First-principles data

r2SCAN run on monoclinic SbO(PO4) (space group No. 15) finished: ratio of bulk to shear moduli (K/G) = 1.94, longitudinal wave velocity = 6.20 km/s, transverse wave speed c_T = 3.43 km/s, v_m = 3.82 km/s, Debye temperature = 490 K, κ_min = 1.4 W/m-K
r2SCAN run on monoclinic KScP2O7 (space group No. 14) finished: ratio of bulk to shear moduli (K/G) = 1.37, longitudinal wave velocity = 5.65 km/s, transverse wave speed c_T = 3.44 km/s, v_m = 3.80 km/s, Debye temperature = 467 K, κ_min = 1.2 W/m-K